Calculated properties

Formula & Space group & Theory & Result \\
\hline
face-centered cubic argon & - & rVV10 & unit cell volume 138.1 Å³; number of atoms in the cell 4 \\
W3MoS8 & P-6m2 & r2SCAN+rVV10 & unit cell volume 217.3 Å³; number of atoms in the cell 12 \\
IrNiCu$_{4}$Ag & Cm & HSE06 & unit cell volume 180.5 Å³; number of formula units Z 2 \\
Cr$_{2}$RhAu$_{5}$ & I4/mmm & PBEsol & unit cell volume 253.0 Å³; number of atoms in the cell 16; volume per atom 15.81 Å³ \\
C$_{10}$H$_{8}$I$_{2}$N$_{2}$Pt & C2/c & r2SCAN+D3(BJ) & unit cell volume (Z = 4) 1177 Å³; volume per atom 12.80 Å³ \\
HfGeO4 & I41/a & PET-OMAD-S (machine-learned potential) & unit cell volume (24 atoms) 245.3 Å³; volume per atom 10.22 Å³ \\
Co$_{2}$P$_{2}$O$_{7}$ (cobalt pyrophosphate) & P2$_{1}$/c & r2SCAN+U & unit cell volume (22 atoms) 236.9 Å³ \\
TaTi$_{3}$C$_{2}$Si$_{2}$ & Pmm2 & r2SCAN+SOC & unit cell volume (8 atoms) 110.4 Å³ \\
HfZrTa$_{2}$N$_{4}$ & Pmm2 & optB88-vdW & unit cell volume (8 atoms) 90.77 Å³ \\
CoWF$_{6}$ & R$\bar{3}$ & HSE06 & unit cell volume (hexagonal axes) 341.9 Å³; number of atoms in the cell 24 \\
YScIn$_{2}$N$_{4}$ & R$\bar{3}$m & LDA & unit cell volume (hexagonal axes, 24 atoms) 296.5 Å³ \\
Ca2Au3Ga3Ge2 & P-4m2 & r²SCAN & unit cell volume (Z = 1) 202.9 Å³; volume per atom 20.29 Å³ \\
Ca$_{3}$SnSe$_{4}$ & Pm$\bar{3}$m & r²SCAN & unit cell volume (Z = 1) 212.3 Å³; volume per atom 26.54 Å³ \\
Ca$_{3}$Ga$_{2}$Sb$_{4}$ & C2/c & MACE-MPA-0 (machine-learned potential) & unit cell volume (Z = 4) 1081 Å³ \\
NaAgPtBr6 & P312 & PBEsol & unit cell volume (Z = 1) 260.4 Å³; volume per atom 28.93 Å³ \\
beta-strontium disilicide & I4$_{1}$/amd & PET-MAD-S 1.6 (machine-learned potential) & unit cell volume 276.1 Å³; number of atoms in the cell 12 \\